Within PBE, NTa (No. 194) is found to have a cell volume V (4 atoms) of 43.62 Å³ and a volume per atom of 10.90 Å³.
TiIn2 (Cmmm) was studied in r²SCAN, where its conventional cell volume (Z = 4) equals 242.8 Å³.
Within HSE06, SrBaZnN2 (I4mm) is found to have a unit-cell volume (10 atoms) of 209.0 Å³ and a volume per atom of 20.90 Å³.
Within r2SCAN+D3(BJ), I (I4/mmm) is found to have a unit cell volume of 77.52 Å³, a number of atoms in the cell of 2 and a volume per atom of 38.76 Å³.
Within PBEsol, ordered Cd₀.₆Hg₀.₄S₀.₈Se₀.₂ (No. 119) is found to have a cell volume V of 512.3 Å³ and a number of atoms in the cell of 20.
AsBi₂Cl₃Cs₄ (No. 8) was studied in PBEsol, where its unit cell volume equals 922.9 Å³ and its number of formula units Z equals 2.
Within PET-MAD-S 1.6 (machine-learned potential), SnGeSi14 (Amm2) is found to have a unit cell volume of 675.5 Å³ and a number of formula units Z of 2.
Be₂Hg₃SSe₄ (No. 160) was studied in PBEsol, where its unit cell volume (hexagonal axes) equals 694.1 Å³ and its number of formula units Z equals 3.
Fe6PtNi (P-6m2) was studied in PBEsol, where its unit cell volume equals 86.39 Å³ and its number of atoms in the cell equals 8.
ordered Hf₀.₇₅Zr₀.₂₅O₂ (No. 25) was studied in r²SCAN, where its volume of the unit cell (12 atoms) equals 133.7 Å³.
Within r2SCAN+U, Na4CrSbO6 (C2) is found to have a unit cell volume of 269.5 Å³ and a number of formula units Z of 2.
Within LAK, ordered In₀.₅Ga₀.₅P₀.₇₅As₀.₂₅ (No. 42) is found to have a cell volume of 783.4 Å³ and a number of atoms in the cell of 32.
Within r²SCAN, BaO₆Sc₂Sn (No. 146) is found to have a cell volume (hexagonal axes) of 401.8 Å³ and a number of formula units Z of 3.
Within WC, AsCs₂LiNa₃P (No. 6) is found to have a volume of the conventional unit cell of 243.5 Å³ and a number of formula units Z of 1.
MgZnSb2 (P212121) was studied in r2SCAN+rVV10, where its volume of the conventional unit cell equals 415.8 Å³, its number of formula units Z equals 4 and its volume per atom equals 25.99 Å³.
MoIrNi (P21/m) was studied in PBEsol, where its unit cell volume equals 79.30 Å³, its number of formula units Z equals 2 and its volume per atom equals 13.22 Å³.
Within r2SCAN+D3(BJ), Pt4S3Se5 (Pm) is found to have a unit-cell volume of 243.0 Å³ and a number of atoms in the cell of 12.
BaCa2Zn2CdSn (R3m) was studied in r²SCAN, where its cell volume (hexagonal axes, Z = 3) equals 611.9 Å³.
BaSrHfZrO6 (F-43m) was studied in SevenNet-l3i5 (machine-learned potential), where its unit cell volume equals 592.5 Å³ and its number of atoms in the cell equals 40.
CuInIrZr (No. 216) was studied in PBEsol, where its volume of the unit cell equals 266.0 Å³ and its number of formula units Z equals 4.
Within r²SCAN, Ga₃In₂N₅ (No. 5) is found to have a unit cell volume of 258.2 Å³ and a number of formula units Z of 2.
Within EAM (force field), Co₂FeNi₅ (No. 6) is found to have a unit-cell volume of 88.26 Å³ and a number of atoms in the cell of 8.
Within r²SCAN, La6IrIn2 (P-62m) is found to have a unit-cell volume (Z = 1) of 289.1 Å³.
CoK₂O₃ (No. 63) was studied in r²SCAN, where its unit cell volume (Z = 4) equals 429.6 Å³ and its volume per atom equals 17.90 Å³.
Al₂Ba₂Be₂O₇ (No. 149) was studied in r²SCAN, where its volume of the unit cell (13 atoms) equals 188.0 Å³ and its volume per atom equals 14.46 Å³.
CsScF4 (P4/mmm) was studied in r2SCAN+rVV10, where its unit cell volume (Z = 1) equals 109.2 Å³ and its volume per atom equals 18.20 Å³.
Ag₂AuSn₄ (No. 12) was studied in PBEsol, where its volume of the conventional unit cell equals 318.6 Å³, its number of formula units Z equals 2 and its volume per atom equals 22.75 Å³.
Al₂CaN₄Si (No. 121) was studied in HSE06, where its unit-cell volume (16 atoms) equals 177.8 Å³ and its volume per atom equals 11.11 Å³.
Co₃Ge (No. 225) was studied in r²SCAN, where its conventional cell volume equals 180.6 Å³ and its number of formula units Z equals 4.
Within rev-vdW-DF2, CdSiNCl (P3m1) is found to have a conventional cell volume (Z = 2) of 144.1 Å³ and a volume per atom of 18.01 Å³.
AgCu3Al6 (P3m1) was studied in LAK, where its unit cell volume equals 157.4 Å³ and its number of atoms in the cell equals 10.
Within PBEsol, CuLiSe (No. 216) is found to have a unit cell volume (12 atoms) of 190.8 Å³.